First-principles data

FeSb3(PO4)4 (Pm)
functional: r²SCAN+U shifted to the HSE06 gap
n∞: 1.92
ε∞: 3.68
n at 589 nm: 2.00
birefringence Δn at long wavelengths: 0.130
birefringence Δn at 589 nm: 0.122
direct absorption edge (α = 1 μm⁻¹): 2.21 eV

TlW2MoO8 (P-3m1)
functional: r²SCAN+U shifted to the HSE06 gap
n∞: 2.05
ε∞: 4.19
n at 589 nm: 2.15
birefringence Δn at long wavelengths: 0.006
birefringence Δn at 589 nm: 0.030
Abbe number (νd): 12

Li2AgHgF6 (P1)
functional: r²SCAN shifted to the HSE06 gap
n∞: 1.67
ε∞: 2.77
n at 589 nm: 1.72
birefringence Δn at long wavelengths: 0.155
birefringence Δn at 589 nm: 0.203
Abbe number (νd): 12

Cs4Hg2PbSn (Amm2)
functional: r²SCAN shifted to the HSE06 gap
n∞: 3.38
ε∞: 11.4
n at 589 nm: 3.45
birefringence Δn at long wavelengths: 0.853
birefringence Δn at 589 nm: 1.814
direct absorption edge (α = 1 μm⁻¹): 0.79 eV

MgF2 (Imma)
functional: r²SCAN shifted to the HSE06 gap
n∞: 1.25
ε∞: 1.55
n at 589 nm: 1.25
birefringence Δn at long wavelengths: 0.004
birefringence Δn at 589 nm: 0.005
Abbe number (νd): 110
measured: MgF2 (P42/mnm): refractive index = 1.35 (infrared), size of the birefringence = 0.012 (single crystal, green light, optically positive); MgF2 (rutile, P42/mnm): electronic permittivity = 1.9

Li3PaI7 (Cm)
functional: r²SCAN+rVV10 shifted to the HSE06 gap
n∞: 1.83
ε∞: 3.36
n at 589 nm: 1.88
birefringence Δn at long wavelengths: 0.036
birefringence Δn at 589 nm: 0.039
Abbe number (νd): 28

LiCmO2 (P21/c)
functional: r²SCAN shifted to the HSE06 gap
n∞: 2.06
ε∞: 4.22
n at 589 nm: 2.10
birefringence Δn at long wavelengths: 0.019
birefringence Δn at 589 nm: 0.021
Abbe number (νd): 36

Np2H4S (R-3m)
functional: r²SCAN shifted to the HSE06 gap
n∞: 2.76
ε∞: 7.62
n at 589 nm: 3.22
birefringence Δn at long wavelengths: 0.180
birefringence Δn at 589 nm: 0.612
direct absorption edge (α = 1 μm⁻¹): 1.96 eV

MgMoF6 (P-31c)
functional: r²SCAN+U shifted to the HSE06 gap
n∞: 1.57
ε∞: 2.46
n at 589 nm: 1.59
birefringence Δn at long wavelengths: 0.017
birefringence Δn at 589 nm: 0.018
direct absorption edge (α = 1 μm⁻¹): 5.27 eV

C12H22CdCl2N4S2 (P-1)
functional: r²SCAN+rVV10 shifted to the HSE06 gap
n∞: 1.72
ε∞: 2.96
n at 589 nm: 1.75
birefringence Δn at long wavelengths: 0.249
birefringence Δn at 589 nm: 0.278
Abbe number (νd): 34

Mn2PdO6 (P-31m)
functional: r²SCAN+U+rVV10 shifted to the HSE06 gap
n∞: 2.62
ε∞: 6.87
n at 589 nm: 2.80
birefringence Δn at long wavelengths: 0.610
birefringence Δn at 589 nm: 0.722
Abbe number (νd): 11

FrClO4 (P42/nmc)
functional: r²SCAN shifted to the HSE06 gap
n∞: 1.54
ε∞: 2.37
n at 589 nm: 1.55
birefringence Δn at long wavelengths: 0.000
birefringence Δn at 589 nm: 0.000
Abbe number (νd): 75

ordered Rb0.5Li0.5PbBr3 (R3)
functional: r²SCAN shifted to the HSE06 gap + spin-orbit coupling
n∞: 2.09
ε∞: 4.35
n at 589 nm: 2.25
birefringence Δn at long wavelengths: 0.004
birefringence Δn at 589 nm: 0.000
direct absorption edge (α = 1 μm⁻¹): 2.54 eV

TlSnCl3 (Cmcm)
functional: r²SCAN+rVV10 shifted to the HSE06 gap
n∞: 2.20
ε∞: 4.84
n at 589 nm: 2.33
birefringence Δn at long wavelengths: 0.082
birefringence Δn at 589 nm: 0.124
Abbe number (νd): 12

sodium yttrium carbonate (C2/c)
functional: r²SCAN shifted to the HSE06 gap
n∞: 1.62
ε∞: 2.64
n at 589 nm: 1.64
birefringence Δn at long wavelengths: 0.184
birefringence Δn at 589 nm: 0.193
Abbe number (νd): 60

BaCr10S16 (P-1)
functional: r²SCAN shifted to the HSE06 gap
n∞: 2.92
ε∞: 8.51
n at 589 nm: 3.48
birefringence Δn at long wavelengths: 0.135
birefringence Δn at 589 nm: 0.286
direct absorption edge (α = 1 μm⁻¹): 2.20 eV

Na3Tm2BiTe6 (C2/m)
functional: r²SCAN+rVV10 shifted to the HSE06 gap
n∞: 2.85
ε∞: 8.12
n at 589 nm: 3.26
birefringence Δn at long wavelengths: 0.208
birefringence Δn at 589 nm: 0.347
Abbe number (νd): 4.9

C6H6N2O4S (P21)
functional: r²SCAN+rVV10 shifted to the HSE06 gap
n∞: 1.77
ε∞: 3.15
n at 589 nm: 1.82
birefringence Δn at long wavelengths: 0.388
birefringence Δn at 589 nm: 0.437
Abbe number (νd): 21

K2Mg2Ge2O7 (P-31m)
functional: r²SCAN shifted to the HSE06 gap
n∞: 1.72
ε∞: 2.96
n at 589 nm: 1.74
birefringence Δn at long wavelengths: 0.032
birefringence Δn at 589 nm: 0.034
Abbe number (νd): 52

Pb2O3 (Cmcm)
functional: r²SCAN+rVV10 shifted to the HSE06 gap
n∞: 2.52
ε∞: 6.33
n at 589 nm: 2.81
birefringence Δn at long wavelengths: 0.109
birefringence Δn at 589 nm: 0.127
direct absorption edge (α = 1 μm⁻¹): 2.32 eV

Li6ZnBr8 (Fm-3m)
functional: r²SCAN shifted to the HSE06 gap
n∞: 1.84
ε∞: 3.39
n at 589 nm: 1.87
Abbe number (νd): 36
direct absorption edge (α = 1 μm⁻¹): 4.80 eV
calculated excess of the optical onset over the energy gap: 0.12 eV

cesium iodide (Fm-3m)
functional: r²SCAN shifted to the HSE06 gap + spin-orbit coupling
n∞: 1.70
ε∞: 2.88
n at 589 nm: 1.74
Abbe number (νd): 26
direct absorption edge (α = 1 μm⁻¹): 4.70 eV
calculated excess of the optical onset over the energy gap: 0.03 eV
measured: CsI (Pm-3m): refractive index = 1.74 (mid-IR optics), electronic permittivity = 3 (table mostly at 300 K)

C12H21NO2 (P-1)
functional: r²SCAN+rVV10 shifted to the HSE06 gap
n∞: 1.63
ε∞: 2.66
n at 589 nm: 1.65
birefringence Δn at long wavelengths: 0.179
birefringence Δn at 589 nm: 0.205
Abbe number (νd): 41

La2NICl2 (C2/m)
functional: r²SCAN+rVV10 shifted to the HSE06 gap
n∞: 2.12
ε∞: 4.50
n at 589 nm: 2.20
birefringence Δn at long wavelengths: 0.059
birefringence Δn at 589 nm: 0.074
Abbe number (νd): 17